r²SCAN run on NbVW2 [Immm, orthorhombic] finished: Nb 4d contribution to N(EF) in states per eV per Nb atom = 0.65, V 3d contribution to N(EF) in states per eV per V atom = 1.13, W 5d contribution to N(EF) in states per eV per W atom = 0.44
HSE06+SOC run on In0.5Al0.3125Ga0.1875As/In0.1875Ga0.8125As0.1875Sb0.8125 on InP(001) finished: band offset CBM(In0.1875Ga0.8125As0.1875Sb0.8125) − CBM(In0.5Al0.3125Ga0.1875As) = 0.294 eV, band offset VBM(In0.5Al0.3125Ga0.1875As) − VBM(In0.1875Ga0.8125As0.1875Sb0.8125) = -0.969 eV, calculated Eg(In0.5Al0.3125Ga0.1875As) = 1.11 eV, calculated Eg(In0.1875Ga0.8125As0.1875Sb0.8125) = 0.438 eV